First-principles data

Hg3AsS4Cl (P63mc) / DFT-HSE06 / unit cell volume: 476.6 Å³ / number of atoms in the cell: 18
Al2AsBi (R3m) / DFT-PBEsol / unit cell volume (hexagonal axes): 326.2 Å³ / number of atoms in the cell: 12
HoAsO4 (I41/amd) / DFT-HSE06 / unit cell volume (Z = 4): 310.1 Å³ / volume per atom: 12.92 Å³
Sn3Pt2S10 (C2/m) / r2SCAN+D3(BJ) / unit cell volume (30 atoms): 653.7 Å³